Simulation summary

monoclinic AgZnInS<sub>3</sub> (space group #8)
functional: r2SCAN+rVV10
LTC in the direction of easiest heat flow at room temperature from the phonon Boltzmann equation at the r2SCAN level: 2.51 W/(m K)

orthorhombic YZr<sub>2</sub>Ni<sub>3</sub>InBi<sub>2</sub> (space group #44), temperature: 300
functional: r2SCAN+rVV10
LTC in the direction of easiest heat flow at room temperature from the phonon Boltzmann equation at the r2SCAN level: 7.55 W/(m K)
directionally averaged lattice thermal conductivity κ<sub>l</sub> at room temperature for a monoisotopic composition (Peierls–Boltzmann equation, r2SCAN): 6.92 W/(m K)
relative weight of four-phonon processes in the scattering of heat-conducting phonons at room temperature (r2SCAN Boltzmann transport): 3.0 %
Λ<sub>50</sub> at room temperature (phonon BTE, r2SCAN): 58.4 nm
κ<sub>L</sub> along a at room temperature (BTE, r2SCAN): 6.98 W/(m K)
lattice thermal conductivity along the b axis at room temperature (BTE, r2SCAN): 6.01 W/(m K)

monoclinic Rb<sub>4</sub>KTlCd<sub>2</sub>Ga<sub>2</sub>Se<sub>8</sub> (space group #4), temperature: 300
functional: r²SCAN
LTC in the direction of easiest heat flow at room temperature from the phonon Boltzmann equation at the r2SCAN level: 0.36 W/(m K)
directionally averaged lattice thermal conductivity κ<sub>l</sub> at room temperature for a monoisotopic composition (Peierls–Boltzmann equation, r2SCAN): 0.27 W/(m K)
relative weight of four-phonon processes in the scattering of heat-conducting phonons at room temperature (r2SCAN Boltzmann transport): 17.0 %
Λ<sub>50</sub> at room temperature (phonon BTE, r2SCAN): 10.4 nm
κ<sub>L</sub> along a at room temperature (BTE, r2SCAN): 0.22 W/(m K)
lattice thermal conductivity along the b axis at room temperature (BTE, r2SCAN): 0.36 W/(m K)

stannite Cu<sub>2</sub>BeSnS<sub>4</sub>
functional: r²SCAN
LTC in the direction of easiest heat flow at room temperature from the phonon Boltzmann equation at the r2SCAN level: 7.31 W/(m K)
lattice thermal conductivity enhancement on isotopic purification at room temperature (r2SCAN): 1.25 %

cubic Ba<sub>6</sub>ThO<sub>8</sub> (space group #225)
functional: r²SCAN
LTC in the direction of easiest heat flow at room temperature from the phonon Boltzmann equation at the r2SCAN level: 1.60 W/(m K)

rhombohedral Bi<sub>2</sub>SeS<sub>2</sub> (space group #166)
functional: r2SCAN+rVV10
LTC in the direction of easiest heat flow at room temperature from the phonon Boltzmann equation at the r2SCAN level: 2.94 W/(m K)